| Compound | Space group | Functional | Remark | Electron band mass [m_0] |
|---|---|---|---|---|
| Tl$_{3}$TaSeS$_{3}$ | R3m, no. 160 | r2SCAN+rVV10 | - | 1.00 |
| C$_{6}$Al$_{2}$Cl$_{10}$N$_{2}$S$_{4}$ | P-1, no. 2 | r2SCAN+D3(BJ) | doubtful | 2.12 |
| ordered Zn$_{0.5}$Cd$_{0.5}$Se$_{2}$ | P2$_{1}$/c, no. 14 | BLYP | - | 0.36 |
| InBN$_{2}$ | R3m, no. 160 | TASK | - | 0.22 |
| TlGeF$_{3}$ | P2$_{1}$/m, no. 11 | r2SCAN+rVV10 | - | 0.96 |
| C$_{6}$H$_{4}$N$_{2}$O | P2$_{1}$/c, no. 14 | r2SCAN+rVV10 | - | 7.70 |
| LaNb$_{3}$O$_{9}$ | P2$_{1}$/m, no. 11 | DFT (r2SCAN) | - | 1.10 |
| YAgS2 | P-3m1 | hybrid DFT (HSE06) | - | 0.63 |